[r2SCAN] rhombohedral PbTi2HfO6 (R32) (remark: another spin order may be lower): net moment = 1.99 μB per formula unit
[r2SCAN] trigonal La4Cu2S3 (P-3m1): net moment per formula unit = 0.00 μB
[r2SCAN] Gd3Ni2Pb (P-3m1) (remark: the magnetic order is undecided): total magnetic moment = 21.69 μB/formula unit
[r2SCAN+rVV10] PbThI6 (Amm2): net moment per formula unit = 0.00 μB
[r2SCAN+rVV10] cubic NaPm3Se4 (Pm-3m) (remark: 4f moments left out): total magnetic moment = 0.00 μB/formula unit
[HSE06] Bi12IrTa2ReO28 (P1): net magnetic moment = 0.00 μB/formula unit
[PBEsol] tetragonal GdScPb (I4/mmm) (remark: another spin order may be lower): magnetic moment = 7.75 μB/formula unit
[PBE] hexagonal manganese mononitride (MnN) (P63/mmc) (remark: not the ground state): magnetic moment = 2.15 μB/formula unit
[PBE] trigonal dysprosium oxytelluride (Dy2O2Te) (P-3m1) (remark: 4f moments left out): net magnetic moment = 0.00 μB per formula unit
[r2SCAN+rVV10] cubic silver tetracyanoborate (AgBC4N4) (P-43m): magnetic moment per formula unit = 0.00 μB
[r2SCAN+rVV10] monoclinic Bi2Cd3OF10 (Pm): total spin moment = 0.00 μB/formula unit
[r2SCAN+rVV10] In4GaAl3P8 (P1): magnetic moment per formula unit = 0.00 μB
[r2SCAN+rVV10] NiAs-type PtBi (P63/mmc): total magnetic moment per formula unit = 0.00 μB
[r2SCAN] orthorhombic K2GeTe4 (Pnma): magnetic moment = 0.00 μB per formula unit
[r2SCAN+U] orthorhombic lithium chromium titanate (LiCrTiO4) (Imma): magnetic moment = 0.00 μB/formula unit
[LDA] MoReTe4 (P-6m2): magnetic moment = 0.19 μB per formula unit
[r2SCAN] monoclinic RuCo5 (P2/m) (remark: another spin order may be lower): magnetic moment per formula unit = 10.21 μB
[r2SCAN] pyrite-type palladium diarsenide: net magnetic moment = 0.00 μB per formula unit
[r2SCAN+rVV10] monoclinic Pa2PBr2 (C2/m): total magnetic moment = 0.00 μB per formula unit
[PBE] tetragonal Ta2Co (I4/mcm): total spin moment per formula unit = 0.00 μB
[r2SCAN] orthorhombic NdPt3Be2 (Cmmm) (remark: 4f moments left out): net moment = 0.00 μB per formula unit
[r2SCAN] orthorhombic CaNiAl2 (Cmcm): net moment = 0.00 μB/formula unit
[r2SCAN] MnTiO4 (Cmmm) (remark: not the ground state): net moment = 3.00 μB/formula unit
[r2SCAN] trigonal Li7Pd2As3 (P3m1): net moment per formula unit = 0.00 μB
[r2SCAN+U] monoclinic WMoO4 (P2/c): total magnetic moment = 0.00 μB/formula unit
[r2SCAN] Ta2CrOs (Fm-3m): magnetic moment per formula unit = 0.00 μB
[PBEsol] KGdTe2 (R-3m) (remark: other calculations of this phase find no net moment): total magnetic moment per formula unit = 7.0 μB
[PBEsol] tetragonal CrMnAs (P4/nmm) (remark: doubtful; other calculations of this phase find no net moment): magnetic moment = 1.76 μB per formula unit
[r2SCAN] Ni4GeSi3 (Pm): magnetic moment = 0.00 μB/formula unit
[r2SCAN] monoclinic ReP2 (C2/m): total magnetic moment = 0.00 μB per formula unit
[HSE06] hexagonal Fe6BSi2 (P-62m): net magnetic moment = 14.53 μB/formula unit
[r2SCAN] rhombohedral Mn2Fe5AuN7 (R3m) (remark: the magnetic order is undecided): net magnetic moment = 8.92 μB/formula unit